rigid-ion Morse (force field) predicts that tetragonal SnGeO4 (space group P-421m) has a conventional cell volume of 127.6 Å³, a number of formula units Z of 2 and a volume per atom of 10.63 Å³.

HISS gives tetragonal CdSiN2 (space group I-42d) a conventional cell volume (Z = 4) of 184.4 Å³.

r2SCAN meta-GGA gives monoclinic Ba2Al2Si3 (space group C2/m) a conventional cell volume of 756.3 Å³, a number of formula units Z of 4 and a volume per atom of 27.01 Å³.

r2SCAN meta-GGA gives trigonal Zr3N (space group P-31m) a conventional cell volume (8 atoms) of 147.9 Å³ and a volume per atom of 18.49 Å³.

PET-OMAD-S (machine-learned potential) gives rhombohedral dizirconium carbide (Zr2C) (space group R-3m) a conventional cell volume (hexagonal axes, 9 atoms) of 152.2 Å³.

DFT (PBE) gives orthorhombic Ti3Ni2Ga6 (space group Pmmn) a conventional cell volume of 326.7 Å³ and a number of atoms in the cell of 22.

r²SCAN+rVV10 gives rhombohedral RbGdS2 (space group R-3m) a conventional cell volume (hexagonal axes, Z = 3) of 331.0 Å³.

r²SCAN+U gives tetragonal LiFeVO4 (space group P4322) a conventional cell volume (28 atoms) of 282.0 Å³.

r2SCAN meta-GGA predicts that triclinic RbAlSi3O8 (space group P-1) has a conventional cell volume of 375.4 Å³ and a number of atoms in the cell of 26.

r2SCAN meta-GGA predicts that tetragonal platinum manganese (MnPt) (space group I41/amd) has a conventional cell volume (Z = 4) of 118.6 Å³.

DFT-LDA gives cubic BaHfIrAl (space group F-43m) a conventional cell volume of 313.9 Å³, a number of atoms in the cell of 16 and a volume per atom of 19.62 Å³.

r²SCANh predicts that Li2ZnAl2S5 (space group P21) has a conventional cell volume of 395.0 Å³ and a number of formula units Z of 2.

mBEEF predicts that ZrIr (space group P4/mmm) has a conventional cell volume of 34.52 Å³, a number of formula units Z of 1 and a volume per atom of 17.26 Å³.

r2SCAN meta-GGA gives tetragonal Tm2PdPtBi2 (space group P-4m2) a conventional cell volume (Z = 1) of 149.5 Å³.

HSE06 hybrid DFT gives tetragonal lutetium oxychloride (LuOCl) (space group P4/nmm) a conventional cell volume (Z = 2) of 112.6 Å³ and a volume per atom of 18.77 Å³.

SevenNet-l3i5 (machine-learned potential) predicts that trigonal In2GaP2Bi (space group P3m1) has a conventional cell volume (6 atoms) of 170.6 Å³ and a volume per atom of 28.43 Å³.